Calculations on HfCuIn in P63mc with HSE yield a ΔHf of -0.21 eV atom⁻¹.

Calculations on Cd2SnBr6 in C2/m with r²SCAN+rVV10 yield a ΔHf of -0.95 eV atom⁻¹.

Calculations on InCd2KTeSe3 in Cm, monoclinic with GGA-PBEsol yield a ΔHf of -0.59 eV atom⁻¹.

With AM05, we obtain for In2Al5P4As3 in R3m (remark: doubtful: it includes the strain energy of another functional's geometry) a ΔHf of -0.36 eV atom⁻¹.